Simulation summary

MgZnO2 (space group Pmn21, No. 31) by rigid-ion Morse (force field) -> volume of the conventional unit cell 94.75 Å³, number of formula units Z 2
Y4AuTe2S (space group P2/m, No. 10) by r2SCAN+rVV10 -> volume of the conventional unit cell (Z = 1) 210.6 Å³
Ba2GaO2N (space group C2/c, No. 15) by r²SCAN -> volume of the conventional unit cell (48 atoms) 852.0 Å³
C15 LaIr2 by HSEsol -> volume of the conventional unit cell (Z = 8) 440.9 Å³
Hf2ZrAl (space group P4/mmm, No. 123) by r²SCAN -> volume of the conventional unit cell (4 atoms) 81.72 Å³
CrPdAu3 (space group Cmcm, No. 63) by r²SCAN -> volume of the conventional unit cell 327.8 Å³, number of atoms in the cell 20
Ni2B3 (space group P63/mmc) by MACE-MPA-0 (machine-learned potential) (remark: doubtful: it relaxed to a cell whose proportions differ from the given one's by over 8%) -> volume of the conventional unit cell 82.47 Å³, number of atoms in the cell 10, volume per atom 8.247 Å³
TiTaCr (space group Imma) by HSEsol -> volume of the conventional unit cell (Z = 4) 177.6 Å³, volume per atom 14.80 Å³
Cs4Ge(P2Se6)2 (space group Pca21, No. 29) by optB86b-vdW -> volume of the conventional unit cell 2635 Å³, number of atoms in the cell 84
NaHf4P5 (space group R-3m, No. 166) by r²SCAN -> volume of the conventional unit cell (hexagonal axes) 575.7 Å³, number of formula units Z 3
BaSi2 (space group P6/mmm, No. 191) by revTPSS -> volume of the conventional unit cell 73.21 Å³, number of formula units Z 1
Nb5Ru (space group P4/mmm, No. 123) by GGA-PBEsol -> volume of the conventional unit cell (Z = 1) 100.7 Å³